First-principles data

DFT (r2SCAN) predicts that Nb3Ir4Ga (P4/mmm) has a density of states at the Fermi level of 0.63 per eV per atom.
DFT (r2SCAN) gives tetragonal Pd6WMg (P4/mmm) a density of states at the Fermi level of 0.31 per eV per atom.
DFT (r2SCAN) predicts that monoclinic Ga2Pd3Mg2 (C2/m) has a density of states at the Fermi level of 0.27 per eV per atom.
r²SCAN+rVV10 predicts that monoclinic NpAu2Rb2Te4 (C2/m) has a density of states at the Fermi level of 0.31 per eV per atom.
DFT (r2SCAN) gives orthorhombic AlPd4Si (Pnma) a density of states at the Fermi level of 0.29 per eV per atom.
DFT (r2SCAN) predicts that rhombohedral CuRh2Y4 (R-3m) has a density of states at the Fermi level of 0.68 per eV per atom.
DFT (r2SCAN) gives trigonal Pd2IrMg6 (P-3m1) a density of states at the Fermi level of 0.33 per eV per atom.
DFT (r2SCAN) gives tetragonal GaRuCr (I4mm) a density of states at the Fermi level of 0.58 per eV per atom.
DFT (r2SCAN) predicts that tetragonal AuAgY (P4/nmm) has a density of states at the Fermi level of 0.33 per eV per atom.
DFT (r2SCAN) predicts that tetragonal Cd6CeLi (P4/mmm) has a density of states at the Fermi level of 0.37 per eV per atom.
DFT (r2SCAN) gives Ho5Pt3 (P63/mcm) a density of states at the Fermi level of 0.83 per eV per atom.
DFT (r2SCAN) gives La2Au4Zn3Al (P-4m2) a density of states at the Fermi level of 0.65 per eV per atom.